Within r2SCAN, alpha-V3S is found to have a density of 6.15 g/cm³, an E_hull (compound itself excluded from the hull) of 43 meV/atom, a cohesive energy of the solid of 4.86 eV per atom and a D(EF) of 0.76 per eV per atom.
TiGaAl2 in P4/mmm (spin-orbit: if heavy) was studied in r2SCAN with the coupling to phonons, where its Sommerfeld coefficient γ (r2SCAN, SOC-corrected where applicable) equals 7.37 mJ/(mol K²).
Li2BiIO6 in R-3 was studied in r2SCAN, where its electron effective mass for density of states calculations equals 1.7 m₀, its 300 K effective density of conduction-band states NC equals 5.6e+19 per cm³, its gap to the next-higher conduction band equals 2.43 eV, its hole mass equals 1.6 m₀, its valence-band density-of-states effective mass equals 3.9 m₀ and its valence band effective density of states Nv at room temperature equals 1.9e+20 per cm³.
HfWS4 in P21 was studied in PBEsol, where its mean atomic volume equals 17.3 Å³ per atom.
The (14-50) surface of Ti3Ni4 in R-3 (ending in TiNi over TiNi2) was studied in r2SCAN, where its outward displacement of the outermost Ti atoms relative to the slab centre equals -0.02 Å and its outward displacement of the outermost Ni atoms relative to the slab centre equals -0.33 Å.
Cs2PuI2Br4 in I4/mmm was studied in r2SCAN+rVV10, where its energy above hull (E_hull) equals 24 meV/atom, its cohesive energy of the solid equals 3.30 eV per atom, its density equals 5.05 g/cm³ and its formation energy with SOC equals -1.743 eV per atom.
A Ga_Si center in 4H-carborundum was studied in HSE06, where its total magnetisation (charge state 0) equals 1 μB and its total magnetisation (charge state -1) equals 0 μB.
Within r2SCAN, a self-trapped hole in SrCuAs in P63/mmc (remark: no self-trapped carrier was found) is found to have an E_trap of 0.00 eV.
Within r2SCAN+rVV10, Li2SnCl6 in P-31m is found to have a density of 3.03 g/cm³, an E_hull (compound itself excluded from the hull) of 60 meV/atom and a cohesive energy of the solid of 3.21 eV per atom.
Within r2SCAN, IrCu in P4/nmm is found to have an elastic stiffness c13 of 193.6 GPa, an elastic stiffness c33 of 251.0 GPa, an elastic stiffness c44 of 144.7 GPa, a Poisson's ratio (Hill) of 0.297, a polycrystalline longitudinal sound velocity of 4.859 km/s and a vt (polycrystal) of 2.610 km/s.
Ta2C(10-10) [P-3m1] on an AlN(10-10) [P63mc] substrate was studied in r2SCAN+rVV10 (remark: this method failed a lab check: work of separation), where its W_sep equals 4.50 J m⁻².
Within r2SCAN+rVV10 shifted to the HSE06 gap, KPbAcO3 in P21/m is found to have a real part of the refractive index at 589 nm with the electric field 14° off the a axis of 2.06, a n(589 nm) at 10° from c of 2.16 and an index of refraction along b at a wavelength of 589 nm of 2.18.